crystal  symmetry  method  average QTAIM atomic volume of Ta [Å^3]  average QTAIM atomic volume of S [Å^3]
Ta2S3  P2_1/m  DFT (r2SCAN)  13.2  21.0